We ran r2SCAN meta-GGA on La2Ag2Al [C2/m] and found that its modulus of rigidity (G) is 13.0 GPa, its Young's modulus is 36.1 GPa, its Poisson's ratio (μ) is 0.39, its density is 6.60 g/cc, its bulk modulus (K) is 53.6 GPa and its elastic anisotropy index Aᵁ is 1.1.
We ran r2SCAN+rVV10 on monoclinic Cu1 Ni1 S4 [#15] and found that its modulus of rigidity (G) is 24.5 GPa, its Young's modulus is 60.5 GPa, its Poisson's ratio (μ) is 0.23, its density is 3.89 g/cc, its bulk modulus (K) is 14.2 GPa and its elastic anisotropy index Aᵁ is 20.
When In2MoSbO8 [Cmmm] is calculated with r2SCAN+U, the modulus of rigidity (G) is 87.1 GPa, the Young's modulus is 228 GPa, the Poisson's ratio (μ) is 0.31, the density is 6.54 g/cc, the bulk modulus (K) is 191 GPa and the elastic anisotropy index Aᵁ is 2.0.
When cubic ordered In0.875Ga0.125P [#216] is calculated with r2SCAN+rVV10, the modulus of rigidity (G) is 35.7 GPa, the Young's modulus is 92.1 GPa, the Poisson's ratio (μ) is 0.29, the density is 4.70 g/cc, the bulk modulus (K) is 72.3 GPa and the elastic anisotropy index Aᵁ is 0.64.
When CrAl2 [Pnma] is calculated with r2SCAN meta-GGA, the modulus of rigidity (G) is 72.8 GPa, the Young's modulus is 176 GPa, the Poisson's ratio (μ) is 0.21, the density is 3.97 g/cc, the bulk modulus (K) is 100 GPa and the elastic anisotropy index Aᵁ is 0.60.
We ran r2SCAN+rVV10 on HgGa4As4Se [R3m] and found that its modulus of rigidity (G) is 38.4 GPa, its Young's modulus is 97.4 GPa, its Poisson's ratio (μ) is 0.27, its density is 6.05 g/cc, its bulk modulus (K) is 70.0 GPa and its elastic anisotropy index Aᵁ is 0.61.
When tetragonal F1 Ge6 Sr10 [#121] is calculated with r2SCAN meta-GGA, the modulus of rigidity (G) is 24.2 GPa, the Young's modulus is 58.9 GPa, the Poisson's ratio (μ) is 0.22, the density is 4.26 g/cc, the bulk modulus (K) is 34.8 GPa and the elastic anisotropy index Aᵁ is 0.29.
We ran r2SCAN meta-GGA on rhombohedral Ag1 Cu2 Ga1 Sc4 [#166] and found that its modulus of rigidity (G) is 40.4 GPa, its Young's modulus is 106 GPa, its Poisson's ratio (μ) is 0.31, its density is 5.53 g/cc, its bulk modulus (K) is 92.0 GPa and its elastic anisotropy index Aᵁ is 1.0.
We ran r2SCAN meta-GGA on cubic C1 Cr3 Mo3 [#227] and found that its modulus of rigidity (G) is 123 GPa, its Young's modulus is 310 GPa, its Poisson's ratio (μ) is 0.26, its density is 8.57 g/cc, its bulk modulus (K) is 217 GPa and its elastic anisotropy index Aᵁ is 0.04.
When monoclinic Ag2 Cr1 F8 [#14] is calculated with r2SCAN meta-GGA, the modulus of rigidity (G) is 9 GPa and the Young's modulus is 24 GPa.
When orthorhombic Mn6 Mo1 Ti5 [#71] is calculated with r2SCAN meta-GGA, the modulus of rigidity (G) is 58.5 GPa, the Young's modulus is 154 GPa, the Poisson's ratio (μ) is 0.32, the density is 6.89 g/cc, the bulk modulus (K) is 139 GPa and the elastic anisotropy index Aᵁ is 1.0.
We ran r2SCAN meta-GGA on cubic Al16 Pd7 Ti6 [#225] and found that its modulus of rigidity (G) is 77 GPa and its Young's modulus is 194 GPa.
We ran r2SCAN meta-GGA on orthorhombic Al3 Fe3 V2 [#71] and found that its modulus of rigidity (G) is 92.5 GPa, its Young's modulus is 222 GPa, its Poisson's ratio (μ) is 0.20, its density is 5.67 g/cc, its bulk modulus (K) is 123 GPa and its elastic anisotropy index Aᵁ is 0.85.
We ran r2SCAN meta-GGA on La2YIr9 [R-3m] and found that its modulus of rigidity (G) is 53.8 GPa, its Young's modulus is 148 GPa, its Poisson's ratio (μ) is 0.38, its density is 15.9 g/cc, its bulk modulus (K) is 204 GPa and its elastic anisotropy index Aᵁ is 2.8.
We ran r2SCAN meta-GGA on tetragonal Ca2 Ge4 Pt3 Zr1 [#115] and found that its modulus of rigidity (G) is 33.0 GPa, its Young's modulus is 90.0 GPa, its Poisson's ratio (μ) is 0.36, its density is 8.83 g/cc, its bulk modulus (K) is 110 GPa and its elastic anisotropy index Aᵁ is 0.08.
When monoclinic Cu3 O4 Rb2 [#12] is calculated with r2SCAN+U, the modulus of rigidity (G) is 20 GPa and the Young's modulus is 54 GPa.
We ran r2SCAN+rVV10 on orthorhombic ordered AgTe0.5S0.5 [#36] and found that its modulus of rigidity (G) is 9 GPa and its Young's modulus is 25 GPa.
We ran r2SCAN meta-GGA on cubic Pt7 Ru1 [#225] and found that its modulus of rigidity (G) is 70.0 GPa, its Young's modulus is 193 GPa, its Poisson's ratio (μ) is 0.38, its density is 20.1 g/cc, its bulk modulus (K) is 260 GPa and its elastic anisotropy index Aᵁ is 0.31.
When Ca2Cu3Ga6 [P-62m] is calculated with r2SCAN meta-GGA, the modulus of rigidity (G) is 36 GPa and the Young's modulus is 93 GPa.
We ran r2SCAN meta-GGA on hexagonal F14 Mg3 Sr4 [#189] and found that its modulus of rigidity (G) is 37.0 GPa, its Young's modulus is 96.1 GPa, its Poisson's ratio (μ) is 0.30, its density is 4.14 g/cc, its bulk modulus (K) is 79.2 GPa and its elastic anisotropy index Aᵁ is 0.08.
When orthorhombic Ho1 P1 S1 [#62] is calculated with r2SCAN meta-GGA, the modulus of rigidity (G) is 59.1 GPa, the Young's modulus is 145 GPa, the Poisson's ratio (μ) is 0.23, the density is 6.45 g/cc, the bulk modulus (K) is 89.7 GPa and the elastic anisotropy index Aᵁ is 0.38.
When Co4NiAl5 [P4/mmm] is calculated with r2SCAN meta-GGA, the modulus of rigidity (G) is 119 GPa, the Young's modulus is 292 GPa, the Poisson's ratio (μ) is 0.23, the density is 6.22 g/cc, the bulk modulus (K) is 179 GPa and the elastic anisotropy index Aᵁ is 0.51.
We ran r2SCAN+rVV10 on 2H-MoSeS [#186] and found that its modulus of rigidity (G) is 37.6 GPa, its Young's modulus is 91.8 GPa, its Poisson's ratio (μ) is 0.22, its density is 5.95 g/cc, its bulk modulus (K) is 40.7 GPa and its elastic anisotropy index Aᵁ is 4.5.
When rhombohedral Al1 Ba1 Cu1 Zn1 [#160] is calculated with r2SCAN meta-GGA, the modulus of rigidity (G) is 22.2 GPa, the Young's modulus is 57.9 GPa, the Poisson's ratio (μ) is 0.30, the density is 5.07 g/cc, the bulk modulus (K) is 47.9 GPa and the elastic anisotropy index Aᵁ is 4.1.